Simulation summary

compound, symmetry, theory, remark, result
Bi2EuMg2, "P-3m1, trigonal", r2SCAN+rVV10, -, net moment per formula unit 0.00 μB
AuBa2Pd, "Fm-3m, cubic", r²SCAN, -, net moment 0.00 μB/formula unit
CaMg2MnSe4, "Fmmm, orthorhombic", r²SCAN, -, net moment 0.00 μB/formula unit
Li3Be2I7, C2/m, r²SCAN, -, net magnetic moment 0.00 μB/formula unit
SiZr2, "I4/mcm, tetragonal", r²SCAN, -, magnetic moment 0.00 μB/formula unit
Cu4Ge2Hf3, "P-62m, hexagonal", r²SCAN, -, total spin moment 0.00 μB/formula unit
AlCu2Ti, "P4/mmm, tetragonal", r²SCAN, another spin order may be lower, magnetic moment 0.95 μB/formula unit
AgCaPb, "P63/mmc, hexagonal", r²SCAN, -, total magnetic moment 0.00 μB per formula unit
Rb2Cl13, P-1, r2SCAN+rVV10, -, net magnetic moment 0.00 μB/formula unit
Bi7Se11, R-3m, r2SCAN+rVV10, -, magnetic moment 0.00 μB per formula unit
Mn3Ti3V2, "R3m, rhombohedral", r²SCAN, the magnetic order is undecided, net magnetic moment 0.00 μB per formula unit
BLaNTi, "P4/nmm, tetragonal", r2SCAN+SOC, another spin order may be lower, magnetic moment 1.51 μB per formula unit
GeSbTe3, R-3, HSE, -, total magnetic moment per formula unit 0.00 μB
Ge2Fe2O5, P-3m1, rev-vdW-DF2, another spin order may be lower, magnetic moment 7.01 μB/formula unit
MnS2, R-3m, DFT-LDA, other calculations of this phase find no net moment, net moment m per formula unit 2.12 μB
KBiO2, Fdd2, optB86b-vdW, -, magnetic moment per formula unit 0.00 μB